Computed values

We ran r2SCAN with HSE06 band edges on a Ba_Hf center in tetragonal Ba3Hf2O7 (space group No. 139) and found that its ZPL of the conduction-band-to-defect transition (initial charge state 0) is 3.38 eV and its classical barrier for nonradiative electron capture in the 0 charge state is 0.00 eV.